Calculated properties

PaS<sub>6</sub>Tl<sub>2</sub>Y<sub>2</sub> in C2/m
functional: r2SCAN+rVV10
heat of formation: -1.75 eV/atom